Calculated properties

Formula; Space group; Functional; Result
BaCrRbS4; P21/m; r²SCAN+rVV10; "plasma frequency 0.63 eV; rms Fermi velocity 1.13 ×10⁵ m/s; resistivity times mean free path 149 ×10⁻¹⁶ Ω m²; lowest plasma frequency 0.44 eV; highest plasma frequency 0.81 eV; resistivity times mean free path along best axis 96.2 ×10⁻¹⁶ Ω m²"
Ga4HfNi2Sc; Amm2; r²SCAN; "plasma frequency 3.55 eV; rms Fermi velocity 5.56 ×10⁵ m/s; resistivity times mean free path 23.8 ×10⁻¹⁶ Ω m²; lowest plasma frequency 2.11 eV; highest plasma frequency 4.14 eV; resistivity times mean free path along best axis 17.5 ×10⁻¹⁶ Ω m²"
AgBa3Pd; Cmcm; r²SCAN; "plasma frequency 2.25 eV; rms Fermi velocity 3.40 ×10⁵ m/s; resistivity times mean free path 35.4 ×10⁻¹⁶ Ω m²; lowest plasma frequency 1.69 eV; highest plasma frequency 3.02 eV; resistivity times mean free path along best axis 20.2 ×10⁻¹⁶ Ω m²"
ordered Ta0.5Nb0.5Mo; F-43m; r²SCAN; "plasma frequency 8.01 eV; rms Fermi velocity 8.07 ×10⁵ m/s; resistivity times mean free path 6.68 ×10⁻¹⁶ Ω m²"
S2Te2Y3; C2/m; r²SCAN+rVV10; "plasma frequency 2.90 eV; rms Fermi velocity 5.89 ×10⁵ m/s; resistivity times mean free path 35.6 ×10⁻¹⁶ Ω m²; lowest plasma frequency 2.31 eV; highest plasma frequency 3.64 eV; resistivity times mean free path along best axis 23.1 ×10⁻¹⁶ Ω m²"
ThPd; Pnma; r²SCAN; "plasma frequency 3.48 eV; rms Fermi velocity 3.67 ×10⁵ m/s; resistivity times mean free path 16.2 ×10⁻¹⁶ Ω m²; lowest plasma frequency 3.13 eV; highest plasma frequency 3.86 eV; resistivity times mean free path along best axis 13.4 ×10⁻¹⁶ Ω m²"
NpNi4Hg; F-43m; r²SCAN; "plasma frequency 1.78 eV; rms Fermi velocity 1.93 ×10⁵ m/s; resistivity times mean free path 32.2 ×10⁻¹⁶ Ω m²"
Nb2VW; P4/mmm; r²SCAN; "plasma frequency 4.39 eV; rms Fermi velocity 4.07 ×10⁵ m/s; resistivity times mean free path 12.4 ×10⁻¹⁶ Ω m²; lowest plasma frequency 4.32 eV; highest plasma frequency 4.53 eV; resistivity times mean free path along best axis 12.2 ×10⁻¹⁶ Ω m²"